Computed values

crystal & space group & functional & result \\
\hline
Ce2N2Se & P63/mmc & DFT-r2SCAN & nearest-neighbour Ce–N distance 2.30 Å; nearest-neighbour Ce–Se distance 3.09 Å \\
Ag$_{2}$F$_{8}$NiSn & P2/m & r²SCAN+U & nearest-neighbour Ni–F distance 1.90 Å; nearest-neighbour Sn–F distance 1.96 Å; nearest-neighbour Ag–F distance 2.34 Å \\
Cu3FeS4 & I-42m & DFT-r2SCAN & nearest-neighbour Fe–S distance 2.23 Å; nearest-neighbour Cu–S distance 2.26 Å \\
Br$_{6}$CeSc$_{2}$ & C2/m & r²SCAN+rVV10 & nearest-neighbour Sc–Br distance 2.69 Å; nearest-neighbour Ce–Br distance 3.01 Å \\
IrTaTiW & F$\bar{4}$3m & DFT-r2SCAN & nearest-neighbour Ta–W distance 2.74 Å; nearest-neighbour Ti–Ir distance 2.74 Å; nearest-neighbour Ti–W distance 2.74 Å \\
Al$_{2}$HfLaNi$_{4}$ & P$\bar{6}$m2 & DFT-r2SCAN & nearest-neighbour Ni–Al distance 2.45 Å; nearest-neighbour Hf–Ni distance 2.53 Å; nearest-neighbour La–Ni distance 3.02 Å \\
CoNiY$_{2}$ & P2$_{1}$/m & DFT-r2SCAN & nearest-neighbour Co–Ni distance 2.36 Å; nearest-neighbour Y–Co distance 2.86 Å \\
Au$_{2}$CaEuGe$_{2}$ & Imm2 & DFT-r2SCAN & nearest-neighbour Au–Ge distance 2.66 Å; nearest-neighbour Ca–Ge distance 3.08 Å; nearest-neighbour Eu–Au distance 3.10 Å \\
MoO$_{3}$ & Cmcm & DFT-r2SCAN & nearest-neighbour Mo–O distance 1.73 Å \\
C$_{3}$Ta$_{2}$Ti$_{2}$ & C2/m & DFT-r2SCAN & nearest-neighbour Ti–C distance 2.11 Å; nearest-neighbour Ta–C distance 2.14 Å \\
Pd5B2 & C2/c & DFT-r2SCAN & nearest-neighbour Pd–B distance 2.12 Å \\
S$_{2}$Ta$_{3}$Te$_{4}$ & P3m1 & r²SCAN+rVV10 & nearest-neighbour Ta–S distance 2.53 Å; nearest-neighbour Ta–Te distance 2.77 Å \\